DFT results

Crystal & Symmetry & Functional & Density of states at the Fermi level [per eV per atom] \\
\hline
cubic In1 La4 Ru1 & F$\bar{4}$3m, no. 216 & r²SCAN & 0.71 \\